tetragonal Zn2AgLa3 in P4/mmm; r²SCAN; La 5d PDOS at E_F (states/eV/La atom): 1.35; La 4f PDOS at E_F (states/eV/La atom): 0.11; Ag 4d PDOS at E_F (states/eV/Ag atom): 0.058; Zn 3d PDOS at E_F (states/eV/Zn atom): 0.021
monoclinic Zn6Ti5Sc in C2/m; r²SCAN; Sc 3d PDOS at E_F (states/eV/Sc atom): 0.40; Ti 3d PDOS at E_F (states/eV/Ti atom): 0.54; Zn 3d PDOS at E_F (states/eV/Zn atom): 0.006
rhombohedral Cu6Ni in R-3m; r²SCAN; Ni 3d PDOS at E_F (states/eV/Ni atom): 0.73; Cu 3d PDOS at E_F (states/eV/Cu atom): 0.11
monoclinic ScY4S7 in Cm; r²SCAN; Y 4d PDOS at E_F (states/eV/Y atom): 0.21; Sc 3d PDOS at E_F (states/eV/Sc atom): 0.37; S 3p PDOS at E_F (states/eV/S atom): 0.020
orthorhombic In2ZnCu8 in Immm; r²SCAN; Cu 3d PDOS at E_F (states/eV/Cu atom): 0.092; Zn 3d PDOS at E_F (states/eV/Zn atom): 0.007; In 5s PDOS at E_F (states/eV/In atom): 0.090; In 5p PDOS at E_F (states/eV/In atom): 0.40
Co8Ge in I4/mmm; r²SCAN; Co 3d PDOS at E_F (states/eV/Co atom): 0.60; Ge 4s PDOS at E_F (states/eV/Ge atom): 0.046; Ge 4p PDOS at E_F (states/eV/Ge atom): 0.25
tetragonal Ga5AgLa in P4/mmm; r²SCAN; La 5d PDOS at E_F (states/eV/La atom): 0.41; La 4f PDOS at E_F (states/eV/La atom): 0.17; Ag 4d PDOS at E_F (states/eV/Ag atom): 0.092; Ga 4s PDOS at E_F (states/eV/Ga atom): 0.087; Ga 4p PDOS at E_F (states/eV/Ga atom): 0.32
monoclinic Cu5Ge2S7 in C2; r²SCAN; Cu 3d PDOS at E_F (states/eV/Cu atom): 0.52; Ge 4s PDOS at E_F (states/eV/Ge atom): 0.009; Ge 4p PDOS at E_F (states/eV/Ge atom): 0.036; S 3p PDOS at E_F (states/eV/S atom): 0.38
tetragonal AgPdTi in I4mm; r²SCAN; Ti 3d PDOS at E_F (states/eV/Ti atom): 1.02; Pd 4d PDOS at E_F (states/eV/Pd atom): 0.13; Ag 4d PDOS at E_F (states/eV/Ag atom): 0.036
tetragonal Hf2N in P4_2/mnm; r²SCAN; Hf 5d PDOS at E_F (states/eV/Hf atom): 0.50; N 2p PDOS at E_F (states/eV/N atom): 0.10
monoclinic Co6TiZr5 in C2/m; r²SCAN; Zr 4d PDOS at E_F (states/eV/Zr atom): 0.45; Ti 3d PDOS at E_F (states/eV/Ti atom): 0.40; Co 3d PDOS at E_F (states/eV/Co atom): 0.31
trigonal Ni2Ra3H12 in P-3m1; r²SCAN; Ra 6d PDOS at E_F (states/eV/Ra atom): 0.16; Ni 3d PDOS at E_F (states/eV/Ni atom): 0.20; H 1s PDOS at E_F (states/eV/H atom): 0.028
Ca8NiAg2 in C2/m; r²SCAN; Ca 3d PDOS at E_F (states/eV/Ca atom): 0.56; Ni 3d PDOS at E_F (states/eV/Ni atom): 0.13; Ag 4d PDOS at E_F (states/eV/Ag atom): 0.020
tetragonal InAuAg in P4/nmm; r²SCAN; Ag 4d PDOS at E_F (states/eV/Ag atom): 0.050; Au 5d PDOS at E_F (states/eV/Au atom): 0.10; In 5s PDOS at E_F (states/eV/In atom): 0.17; In 5p PDOS at E_F (states/eV/In atom): 0.42
Y2CuGa2 in C2/m; r²SCAN; Y 4d PDOS at E_F (states/eV/Y atom): 0.62; Cu 3d PDOS at E_F (states/eV/Cu atom): 0.10; Ga 4s PDOS at E_F (states/eV/Ga atom): 0.014; Ga 4p PDOS at E_F (states/eV/Ga atom): 0.35